Calculated properties

In the lab, Ca3ZrSi2O9 (P21/c) shows a static permittivity of 10.6 (ceramic, at microwave frequency). r²SCAN predicts that baghdadite (Ca₃ZrSi₂O₉) has a low-frequency dielectric constant of 11.6. r²SCAN gives InNb3(PO4)6 (space group R3) a low-frequency dielectric constant of 10.8. r²SCAN predicts that rhombohedral Sr₂SeTe (space group R3̄m) has a low-frequency dielectric constant of 10.6. r²SCAN gives Cu2CdSiSe4 (space group Pmn21) a low-frequency dielectric constant of 10.6. r²SCAN gives half-Heusler ZrPdSn a low-frequency dielectric constant of 22.3. r2SCAN and r2SCAN+rVV10 predicts that monoclinic Ba₂TiSe₄ (space group P2₁/m) has a low-frequency dielectric constant of 12.4. LDA gives KCaCoH6 (space group F-43m) a low-frequency dielectric constant of 9.9. r²SCAN gives cubic Ba₂BiScO₆ (space group Fm3̄m) a low-frequency dielectric constant of 26.8. GGA-PBEsol gives hexagonal Na₃Ca₃P₂Sb (space group P6̄2m) (remark: doubtful) a low-frequency dielectric constant of 26.4. r²SCAN predicts that CuZn2AlS4 (space group I-42m) has a low-frequency dielectric constant of 8.3. r2SCAN and r2SCAN+rVV10 gives huangite CaAl₆(SO₄)₄(OH)₁₂ a low-frequency dielectric constant of 6.5. r²SCAN predicts that monoclinic Na₄AuIBrCl (space group P2/m) has a low-frequency dielectric constant of 7.2. r2SCAN and r2SCAN+rVV10 predicts that yellow-phase CsSnI3 (space group Pnma) has a low-frequency dielectric constant of 20.5. r2SCAN and r2SCAN+rVV10 predicts that Ba2Ag2HfSe5 (space group C2/m) has a low-frequency dielectric constant of 33.5. GGA-PBEsol predicts that monoclinic NaLi₂Ta₃O₆ (space group Cm) has a low-frequency dielectric constant of 14.0. r²SCAN predicts that tetragonal Mg₃ZnS₄ (space group I4̄2m) (using the Mg₃ZnSe₄ cell parameters) has a low-frequency dielectric constant of 8.5. r2SCAN and r2SCAN+rVV10 predicts that orthorhombic MgHg₂S₃ (space group Imm2) has a low-frequency dielectric constant of 14.0. r2SCAN and HSE06 gives marcasite lithium superoxide a low-frequency dielectric constant of 6.7. r²SCAN gives monoclinic NaPb₂IO₆ (space group P2₁/c) a low-frequency dielectric constant of 37.6. GGA-PBEsol gives CaAl2Te4 (space group Cccm) a low-frequency dielectric constant of 14.1. r²SCAN gives rhombohedral LaScIn₂O₆ (space group R3̄) (uniaxial [112̄0] strain of -1.6%) a low-frequency dielectric constant of 15.1. r2SCAN and PBEsol+U predicts that marcasite-type nickel diselenide has a low-frequency dielectric constant of 19.2. GGA-PBEsol gives orthorhombic LiHTe (space group Ama2) a low-frequency dielectric constant of 5.9. r2SCAN and HSE06 gives monoclinic La₃Re₂O₁₀ (space group C2/m) a low-frequency dielectric constant of 24.4. r²SCAN predicts that monoclinic Li₁₁ZrSb₅ (space group Cm) has a low-frequency dielectric constant of 16.4. r²SCAN gives Be2C (space group Fm-3m) a low-frequency dielectric constant of 14.5. As measured, Al2O3 (R-3c) has a static permittivity of 9.5 (α). PBE+D3 predicts that alpha-Al2O3 (space group R-3c) has a low-frequency dielectric constant of 10.5. Experimentally, PbZrO3 (Pbam) has a static permittivity of 80 (ceramic, 298 K, small alternating voltage). r²SCAN predicts that orthorhombic lead(II) zirconate has a low-frequency dielectric constant of 99.7. r2SCAN and r2SCAN+rVV10 predicts that RbLi(NH2)2 (space group Pnma) has a low-frequency dielectric constant of 8.1. GGA-PBEsol gives tetragonal Ba₂SeH₂ (space group I4/mmm) a low-frequency dielectric constant of 13.1. r2SCAN and r2SCAN+rVV10 predicts that α-zirconium(II) iodide (space group P2₁/m) has a low-frequency dielectric constant of 14.4. r2SCAN+U+rVV10 and HSE06 predicts that triclinic AuTiF₆ (space group P1̄) has a low-frequency dielectric constant of 9.4.